First-principles data

| compound | space group | system | theory | result |
|---|---|---|---|---|
| ZnInAlTe₄ | I4̄ | - | GGA-PBEsol | formation energy -0.36 eV per atom |
| Pu₅Ru₃ | I4/mcm | ruthenium-99 Mössbauer spectra | r2SCAN meta-GGA | site-averaged isomer shift δ_IS (rel. to Ru metal) 0.21 mm/s |
| Ir2FeAl | Fm-3m | - | r2SCAN meta-GGA | shear modulus of elasticity 96 GPa |
| gallium antimonate | P2₁/c | - | r2SCAN meta-GGA | volume 10.8 Å³ per atom |
| Ir₃ZnGa₂ | P4/mmm | - | r2SCAN meta-GGA | Ir-5d N(E_F) per eV per Ir atom 0.23; Zn-3d N(E_F) per eV per Zn atom 0.013; Ga-4s N(E_F) per eV per Ga atom 0.009; Ga-4p N(E_F) per eV per Ga atom 0.071 |
| CsTlMoCl₆ | P312 | - | r2SCAN+U+rVV10 | Néel point 17 K; mean-field ordering temperature 26 K; Curie-Weiss temperature θ_CW 23 K; width of the magnon spectrum 9.9 meV; speed of the fastest magnons 1.2 km s⁻¹; lowest magnon propagation speed 0.35 km s⁻¹ |
| CsLi(NH₂)₂ | P6₂22 | - | r2SCAN meta-GGA | largest electro-optic tensor element r_ij 0.94 pm/V; largest EO figure of merit n³r 4.70 pm/V; maximum n³r/ε with ε along the applied field 0.41 pm/V |
| manganese molybdate | C2/c | - | r2SCAN+U | highest magnetic moment on any atom 4.17 μ_B; magnetisation μ_0M 0.17 T; energetic preference for ferromagnetism over the lowest-lying alternative ordering -4.9 meV per magnetic atom |